First-principles data

crystal  space group  functional  total magnetic moment [μB per formula unit]
monoclinic PuSr$_{2}$Rb$_{3}$O$_{6}$  C2/m, #12  r2SCAN+U  3.0